{"formula": "BaYAgSe2S", "sg": "Cmcm", "case": "at 300 K", "xc": "r2SCAN+rVV10", "cutoff frequency for 50% of the phonon heat transport in 100 nm grains [cm^-1]": 51, "cutoff frequency for 90% of the phonon heat transport in 100 nm grains [cm^-1]": 130}